{"compound": "Cu2FeI4", "space_group": "I-4", "method": "r2SCAN+rVV10", "total magnetic moment per formula unit [μB]": 0.00}
{"compound": "cubic Rb3La2Ta3O12", "space_group": "Ia-3d", "method": "HSE06", "total magnetic moment per formula unit [μB]": 0.00}
{"compound": "TiPdGe", "space_group": "P63mc", "method": "r²SCAN", "total magnetic moment per formula unit [μB]": 0.00}
{"compound": "Hf2BBi", "space_group": "R-3m", "method": "r2SCAN+rVV10", "total magnetic moment per formula unit [μB]": 0.00}
{"compound": "Rb3PdH5", "space_group": "P4/mbm", "method": "r²SCAN", "total magnetic moment per formula unit [μB]": 0.00}
{"compound": "monoclinic C4N4S", "space_group": "Cm", "method": "r2SCAN+D4", "total magnetic moment per formula unit [μB]": 0.00}
{"compound": "L12 Pd3Fe", "space_group": "Pm-3m", "method": "PBEsol", "total magnetic moment per formula unit [μB]": 4.31}
{"compound": "rock-salt vanadium monoxide", "method": "r2SCAN+rVV10", "remark": "in its own antiferromagnetic order", "total magnetic moment per formula unit [μB]": 0.00}